Computed values

With SevenNet-0 (machine-learned potential), we obtain for rhombohedral Sr-Ca-Mg-In compound SrCa₃MgIn₃ (R3̄m) (R3̄m-ordered, unlike-pair fraction 25%) an energy relative to the R3m order with 50% unlike pairs of 0.045 meV/atom.